DFT results

Formula	Symmetry	Theory	K0 [GPa]
tetragonal Hf2MnCo5B2	P4/mbm	r²SCAN	215